We ran r2SCAN+D3(BJ) on La2CuN2 (I4/mmm) and found that its volume of the unit cell is 171.1 Å³ and its number of atoms in the cell is 10. We ran HSE06 on KPdH (Cmcm) and found that its conventional cell volume is 275.6 Å³ and its number of atoms in the cell is 12. When L11 CuNi (R-3m) is calculated with PBEsol, the unit cell volume (hexagonal axes, 6 atoms) is 64.45 Å³ and the volume per atom is 10.74 Å³. We ran rVV10 on CB4Cl6O (R3m) and found that its unit cell volume (hexagonal axes) is 748.7 Å³ and its number of atoms in the cell is 36. We ran r2SCAN on Al6P3AsSb2 (P3m1) and found that its unit-cell volume is 284.2 Å³ and its number of formula units Z is 1. We ran r2SCAN+D3(BJ) on IrZrSr2O6 (C2/m) and found that its unit cell volume is 258.9 Å³, its number of atoms in the cell is 20 and its volume per atom is 12.95 Å³. We ran PBEsol on AuLaGe2 (R-3m) and found that its unit cell volume (hexagonal axes) is 255.1 Å³, its number of formula units Z is 3 and its volume per atom is 21.26 Å³. We ran r2SCAN+U on NbV2O6 (Pc) and found that its unit cell volume (Z = 2) is 192.2 Å³. When CaSr3S2O2 (P4/mmm) is calculated with HSE06, the unit cell volume (8 atoms) is 177.0 Å³. We ran PBE on Tl2Ni2Tb3P4 (P-3m1) and found that its cell volume V is 239.5 Å³ and its number of formula units Z is 1. We ran r2SCAN+SOC on Cu2AgAsTe4 (I-42m) and found that its unit cell volume is 449.5 Å³ and its number of atoms in the cell is 16. When fluorite-type platinum dialuminide is calculated with PBEsol, the volume of the conventional unit cell is 204.5 Å³, the number of atoms in the cell is 12 and the volume per atom is 17.05 Å³. When Zn4HgCdS4Se2 (Cm) is calculated with r2SCAN, the cell volume (Z = 2) is 537.5 Å³. We ran GFN1-xTB (tight binding) on Ga3InO6 (Cm) and found that its volume of the unit cell is 237.1 Å³ and its number of formula units Z is 2. We ran PBEsol on TiAuIn2 (P4/mmm) and found that its volume of the unit cell is 74.83 Å³ and its number of formula units Z is 1. When ZnK4As2 (C222_1) is calculated with PET-OMat-S (machine-learned potential), the unit cell volume is 973.6 Å³, the number of formula units Z is 4 and the volume per atom is 34.77 Å³.